cubic perovskite IrBaO3 by revPBE => spin moment per Ir atom 0.00 μB